CaPd<sub>5</sub> (#191), (10-11) slab, CaPd<sub>2</sub>-terminated, with Pd beneath
functional: DFT (r2SCAN)
work function: 4.11 eV

In<sub>2</sub>PBi (#122)
functional: PET-OMAD-S (machine-learned potential)
elastic constant C44: 27.06 GPa
Poisson's ratio (Hill average): 0.310
longitudinal speed of sound in a polycrystal: 3.373 km/s
transverse speed of sound in a polycrystal: 1.770 km/s
elastic Debye temperature: 187.9 K

NaSmTiO<sub>4</sub> (#129)
functional: DFT (r2SCAN)
electron mass (in the ab plane): 0.61 m_e

La2NBr2F (Ibam)
functional: DFT (r2SCAN)
electron density of states mass: 0.73 m_e
effective density of conduction states at 300 K: 1.6e+19 per cm³
distance to the next conduction band: 0.76 eV
hole mass: 2.5 m_e
hole density of states mass: 5.9 m_e
effective density of valence states at 300 K: 3.6e+20 per cm³

Sr2ZnO3 (Pnma), electrons
functional: HSE06 + SOC
Seebeck coefficient at 300 K (doping 1e+18 per cm³): -356 μV/K
Seebeck coefficient at 300 K (doping 1e+19 per cm³): -171 μV/K
Seebeck coefficient at 300 K (doping 1e+20 per cm³): -49 μV/K

BaCa<sub>2</sub>(AsO<sub>4</sub>)<sub>2</sub> (#148)
functional: DFT (r2SCAN)
mean linear thermal expansion at 300 K in the full quasi-harmonic approximation by r2SCAN: 17.1 10⁻⁶/K
share of the positive part of the expansion at 300 K that modes with a negative Grüneisen parameter cancel, by r2SCAN: 0.00 %
lowest thermal expansion in any direction at 300 K by r2SCAN: 10.9 10⁻⁶/K
highest thermal expansion in any direction at 300 K by r2SCAN: 23.1 10⁻⁶/K

Sr<sub>2</sub>TlSi<sub>2</sub> (#65)
functional: DFT (r2SCAN)
reflectance (450 nm): 42 %
reflectance (550 nm): 34 %
reflectance (633 nm): 38 %
reflectance (650 nm): 41 %

Na2BSO4F3 (P-1), Pb substituting for Na (next to 3 F and 3 O), 1 in 8
functional: DFT (PBEsol)
lattice constant a: 6.911 Å
lattice constant b: 6.788 Å
lattice constant c: 6.721 Å
mean distance from the doped site to its 6 nearest neighbours: 2.734 Å
change in volume per atom: 9.320 %

BiSb3Te6 (Cm)
functional: HSE06 + SOC
undoped conductivity over relaxation time (300 K): 0.17 ×10¹⁸ per Ω m s
undoped conductivity over relaxation time (600 K): 1.9 ×10¹⁸ per Ω m s
undoped conductivity over relaxation time (900 K): 5.0 ×10¹⁸ per Ω m s

BiInWO<sub>6</sub> (#163)
functional: DFT (r2SCAN)
shear modulus: 58.6 GPa
Young's modulus: 154 GPa
Poisson ratio: 0.31
density: 8.16 g/cm³
hydrostatic bulk modulus: 128 GPa
universal anisotropy index: 0.68

tetragonal barium magnesium disilicate, K-on-Ba substitution, in the growth that favours it most
functional: r²SCAN with HSE06 band edges
remark: further charges may be stable
formation energy with Fermi level at valence band top (charge 0): 1.37 eV
formation energy with Fermi level at valence band top (charge -1): 2.93 eV

zirconium pyrophosphate (#58)
functional: PBE0
formation energy: -2.79 eV per atom

ordered Ba<sub>0.5</sub>Ca<sub>0.5</sub>Ga<sub>2</sub>O<sub>4</sub> (#44)
functional: DFT (r2SCAN)
Frohlich coupling (hole): 6.2
Frohlich coupling (electron): 2.3

MnSn(PO4)2 (P21/m), (010) surface
functional: r²SCAN+U
surface energy: 0.57 J/m²

LiScPtAl (#216)
functional: DFT (r2SCAN)
nearest neighbours (Li–Al): 2.74 Å
nearest neighbours (Li–Sc): 2.74 Å
nearest neighbours (Sc–Pt): 2.74 Å

bcc W(111) deposited on rhombohedral ZnTiO<sub>3</sub>(0001)
functional: r²SCAN+rVV10
shortest distance across: 1.98 Å
interface dipole: 0.57 eV

SrCu<sub>3</sub>O<sub>4</sub> (#65), -0.5% uniaxial strain along [010]
functional: DFT (r2SCAN)
lowest optical phonon at the zone centre (negative if imaginary): 122.5 cm⁻¹

Y4Bi2AsSe (P2/m)
functional: r²SCAN+rVV10
interband ε2 (3 eV): 12
interband ε2 (5 eV): 9.1

PdPt<sub>4</sub>S<sub>5</sub> (#66)
functional: hybrid DFT (HSE06)
theoretical band gap: 1.43 eV

FeB-type MnB (Pnma), +0.75% biaxial strain in the (010) plane
functional: SCAN
theoretical band gap: 0.00 eV
measured: unstrained MnB (Pnma): band gap = 0 eV (a metal, no gap)

CsTlNpBr<sub>6</sub> (#163), neptunium-237 Mössbauer spectra
functional: DFT (r2SCAN)
isomer shift against NpAl2 (Np): -2 mm/s

In4SbS3 (I4/mmm)
functional: r²SCAN+rVV10
formation energy: -0.48 eV per atom

TiW<sub>3</sub>Co<sub>8</sub> (#115)
functional: SevenNet-l3i5 (machine-learned potential)
formation energy: -0.20 eV per atom

ZrTiC (#12)
functional: DFT (r2SCAN)
quadrupole coupling size (Ti): 6.81 MHz
highest NQR line (Ti): 1.39 MHz
field gradient Vzz (C): 0.60 ×10²¹ V/m²
field gradient's asymmetry (C): 0.00